Computed values

## tetragonal Ba₃TiS₅(001)/tetragonal SnO(001) interface
r²SCAN+rVV10 results
work of separation W_sep: 0.45 J/m²
minimum distance across the interface d_min: 2.57 Å
potential step due to the interface dipole: -2.07 eV

## Sr₅Zr₃F₂₂ (P2₁2₁2, orthorhombic), (011) surface, terminated by 2 F, with F and F beneath, from the bulk band edges
DFT (r2SCAN) results
E_vac − E_VBM: 8.87 eV

## ZnBe₃Te₄ (I-42m, tetragonal)
a fit to the RPA's screening (on r²SCAN's bands) results
range-separation parameter μ: 1.20 Å⁻¹

## YMgZr2Ir4 (R-3m)
DFT (r2SCAN) results
wavelength of the reflectance dip: 510 nm
dip reflectivity R_dip: 40 %

## corundum-type In₂O₃ (R-3c, rhombohedral)
hybrid DFT (HSE06) results
remark: doubtful: the differences between the cells may be largely numerical noise or rounding
CBM effective mass: 0.20 m₀
expt.: In2O3 (cubic, Ia-3): electron mass 0.3 m_e

## MgAu contact to 4H-SiC(000-1)
DFT (r2SCAN) results
interfacial energy: 2.08 J/m²

## alpha-PbF₂, holes
r²SCAN + SOC results
Seebeck coefficient at 300 K and a carrier concentration of 1e+18 cm⁻³: 633 μV/K
Seebeck coefficient at 300 K and a carrier concentration of 1e+19 cm⁻³: 435 μV/K
Seebeck coefficient at 300 K and a carrier concentration of 1e+20 cm⁻³: 246 μV/K
Seebeck coefficient at 300 K and a carrier concentration of 1e+21 cm⁻³: 102 μV/K

## In₄GaAl₃P₈ (Pm, monoclinic)
HISS results
calculated width of the largest electronic gap close to E_F: 2.233 eV
calculated energy gap between occupied and unoccupied states: 2.233 eV